| crystal | symmetry | theory | result |
|---|---|---|---|
| LB4 (Li₂B₄O₇) | I4₁cd | PET-OMATPES (a learned potential that was trained on r2SCAN), at its own relaxed structure and not DFT's | cell volume 922.5 Å³; number of formula units Z 8 |
| AlBi₂H₂InRb₂ | Pm | HSE06 hybrid DFT | conventional cell volume 239.7 Å³; number of formula units Z 1 |
| K2Sr6Cd7Ge39 | R3 | r2SCAN+rVV10 | volume of the conventional unit cell (hexagonal axes) 3883 Å³; number of formula units Z 3 |
| HfVO4 | P-4m2 | DFT (PBEsol) | conventional cell volume 59.68 Å³; number of atoms in the cell 6 |
| InSc₂ | P6₃/mmc | DFT (PBEsol) | cell volume V (6 atoms) 133.8 Å³ |
| Co₃Fe₂Pt₄ | C2/m | EAM (force field) | cell volume V 226.9 Å³; number of atoms in the cell 18; volume per atom 12.61 Å³ |
| GeS₄Si | P4̄m2 | r2SCAN+rVV10 | cell volume V 129.2 Å³; number of formula units Z 1 |
| PbV₅ | Cmmm | PET-OMat-S (machine-learned potential) | cell volume V (12 atoms) 181.6 Å³ |